When C₃H₇NNiO₇ (P2₁2₁2₁) is calculated with r2SCAN+U+rVV10, the energy offset ΔE to the next same-spin valence band is 0.00 eV.
When praseodymium chromite (Pnma) is calculated with r2SCAN+U, the energy offset ΔE to the next same-spin valence band is 0.00 eV.
We ran r2SCAN on ZrCrLiS₄ (Imma) and found that its energy offset ΔE to the next same-spin valence band is 0.00 eV.
When Cr₃Sr₅F₁₉ (P1) is calculated with r2SCAN+U, the energy offset ΔE to the next same-spin valence band is 0.00 eV and the separation of the valence-band edges of the two spin channels is 1.78 eV.
When IrCa₂SrO₅ (Immm) is calculated with r2SCAN, the energy offset ΔE to the next same-spin valence band is 0.08 eV.
When VCdCsCl₆ (C2) is calculated with r2SCAN+U+rVV10, the energy offset ΔE to the next same-spin valence band is 0.00 eV.
When Co₂BiCsBr₈ (R3̄) is calculated with r2SCAN+U+rVV10, the energy offset ΔE to the next same-spin valence band is 0.00 eV.
We ran r2SCAN+U on CoBaTeO₆ (C2) and found that its energy offset ΔE to the next same-spin valence band is 0.08 eV.
When Ni₃MgCa₄Si₈O₂₄ (C2) is calculated with r2SCAN+U, the energy offset ΔE to the next same-spin valence band is 0.00 eV.
When Pu₂PaRb₂S₆ (C2/m) is calculated with r2SCAN+rVV10, the energy offset ΔE to the next same-spin valence band is 0.66 eV.
When C₁₂H₁₆Br₂MnN₈ (C2/c) is calculated with r2SCAN+rVV10, the energy offset ΔE to the next same-spin valence band is 0.00 eV and the separation of the valence-band edges of the two spin channels is 1.60 eV.
When Mn₃Cs₂Cl₈ (C2/m) is calculated with r2SCAN+U+rVV10, the energy offset ΔE to the next same-spin valence band is 0.07 eV.